- cubic HfO2: MS2 unit cell volume 128.6 Å³, number of formula units Z 4, volume per atom 10.72 Å³
- Mo2BaS3 [P-1]: r2SCAN unit cell volume (Z = 3) 477.5 Å³, volume per atom 26.53 Å³
- AlB2 [P6/mmm]: PBEsol unit cell volume (3 atoms) 25.41 Å³
- CuBa2O2I2 [I4/mmm]: r2SCAN unit cell volume (14 atoms) 369.3 Å³
- OsEu2H6 [Fm-3m]: r2SCAN unit cell volume (Z = 4) 422.3 Å³
- Tl7Sr [Fm-3m]: r2SCAN unit cell volume (Z = 4) 965.4 Å³
- antiperovskite La3InN [Pm-3m]: r2SCAN unit cell volume (5 atoms) 135.9 Å³, volume per atom 27.18 Å³
- GaMn6Ge [P-6m2]: MACE-MPA-0 (machine-learned potential) unit cell volume (Z = 1) 97.26 Å³